Computed values

compound & symmetry & system & theory & result \\
\hline
Ag(NH$_{3}$)Br & P2$_{1}$/m, monoclinic & - & r2SCAN+rVV10 & C$_{46}$ 0.6 GPa \\
Pd$_{5}$Cu & Cmmm, orthorhombic & - & r2SCAN & C$_{11}$ 218 GPa; C$_{12}$ 158 GPa; C$_{13}$ 163 GPa; C$_{22}$ 213 GPa; C$_{23}$ 150 GPa; C$_{33}$ 218 GPa \\
CdMnO3 & R-3 & - & r2SCAN+U & magnetization 0.62 T \\
Mg8In6AlCd & I4/mmm & - & MACE-MPA-0 (machine-learned potential) & V/N 22.8 Å3/atom \\
Ba3IrO6 & C2/m & - & r2SCAN & energy separation to the next valence band of the same spin 0.00 eV \\
CsBrCl2 & P63/mmc & +3% biaxial strain in the (0001) plane, other dimensions held & r2SCAN & electron effective mass m* 2.09 m_0 \\
Pt$_{2}$Ga$_{2}$Bi & I4/mmm, tetragonal & - & r2SCAN & V/N 18.6 Å3/atom \\
Sr$_{2}$Cu$_{4}$As$_{3}$P & P$\bar{4}$m2, tetragonal & - & r2SCAN & worst-axis resistivity scaling figure of merit ρ$_{0}$ × λ 58.3 ×10⁻¹⁶ Ω m² \\